Simulation summary

r²SCAN predicts that rhombohedral HgSc4As4Se (R3m) (remark: doubtful) has a harmonic mean of the directional hole effective masses of 0.657 mₑ.

r²SCAN gives orthorhombic Na2Zn2Si2O7 (Ama2) a root-mean-square displacement of Na along one axis at 298 K of 0.123 Å, a root-mean-square displacement of Zn along one axis at 298 K of 0.088 Å, a root-mean-square displacement of Si along one axis at 298 K of 0.073 Å and a root-mean-square displacement of O along one axis at 298 K of 0.094 Å.

r²SCAN gives rhombohedral Ag4InF8 (R-3m) an electric field gradient Vzz at In of -1.62 ×10²¹ V/m², an In quadrupolar asymmetry parameter ηQ of 0.00, an In quadrupolar coupling constant CQ (absolute value) of 30.2 MHz and a highest nuclear quadrupole resonance frequency of indium of 5.04 MHz.

r²SCAN with HSE06 band edges predicts that interstitial H in monoclinic ordered CuAlTe0.5Se1.5 (C2) (Δμ at the growth limit of lowest defect ΔHf) has a formation energy E_f of the defect with charge +1 for a Fermi level at the top of the valence band of 1.09 eV, a formation energy E_f of the defect with charge 0 for a Fermi level at the top of the valence band of 1.82 eV and a formation energy E_f of the defect with charge -1 for a Fermi level at the top of the valence band of 2.69 eV.

r²SCAN+rVV10 predicts that orthorhombic Ba4SbOTe (Cmcm) has an O quadrupolar coupling constant CQ (absolute value) of 1.98 MHz, a highest nuclear quadrupole resonance frequency of oxygen of 0.593 MHz, an electric field gradient Vzz at Te of 3.58 ×10²¹ V/m² and a Te quadrupolar asymmetry parameter ηQ of 0.62.

r²SCAN gives Ta2CoB2 (Immm) a bulk elastic modulus of 287 GPa.

PBEsol+DMFT predicts that V3MnGa2C2 (P-3m1) (P-3m1 order with 17% unlike pairs) has a largest screened d-shell local moment in the paramagnetic phase of 1.656 μ_B and an instantaneous d-shell moment (maximum over sites) of 2.477 μ_B.

HISS gives rhombohedral Au4AgZn2Al (R-3m) a DOS within ~0.4 eV of EF of 0.215 states/eV per atom.

r²SCAN gives trigonal Ba3AgTe2O9 (P-3m1) a light transmittance τv of a 10 nm layer of 77 %, an energy width ΔE of the hyperbolic window of 0.48 eV and an interband ε2 averaged over 800–2500 nm of 0.21.

r²SCAN gives KLiCdS2 (P3m1) an Eg (r2SCAN, no SOC) of 2.13 eV.

r²SCAN+rVV10 gives TaNbGe2As6 (P-1) a ρ_calc of 7.46 g cm⁻³, an E_hull (compound itself excluded from the hull) of 82 meV atom⁻¹, a cohesive energy of 4.46 eV per atom and a D(EF) of 0.06 per eV per atom.

r²SCAN gives Ti4Fe2In5 (P2/m) a ΔHf of -0.22 eV per atom.

r²SCAN predicts that monoclinic LiSrGaN2 (P2_1/c) has a ρ_calc of 4.88 g cm⁻³, an E_hull (compound itself excluded from the hull) of 11 meV atom⁻¹ and a cohesive energy of 3.90 eV per atom. Experimentally, LiSrGaN2 (monoclinic) has a density of 4.914 g/cm³ (173 K, calculated from X-ray cell).

r²SCAN+rVV10 gives Cs2Ge2S5 (C2/c) (at 300 K) a median mean free path (MFP) of heat-conducting phonons of 16 nm, a median group velocity vg of the heat carriers of 1.3 km s⁻¹ and a median relaxation time τ of the heat carriers of 10 ps.

r²SCAN with HSE06 band edges predicts that Cl on O's site in Zn2SiO4-III (Pnma) (site 8d at 0.16 0.55 0.8) has a trap level Et − Ev (0/1+) of 4.58 eV and a trap depth Ec − Et (0/1+) of 0.12 eV.

r²SCAN+rVV10 predicts that orthorhombic BiClF2 (Cmcm) has a 6s orbital population per Bi atom (occupied states) of 1.9, a VBM-referenced center of mass of the occupied Bi 6s partial DOS of -7.89 eV, a 6p orbital population per Bi atom (occupied states) of 1.1, a VBM-referenced center of mass of the occupied Bi 6p partial DOS of -3.83 eV, a 3p orbital population per Cl atom (occupied states) of 5.4 and a VBM-referenced center of mass of the occupied Cl 3p partial DOS of -1.18 eV.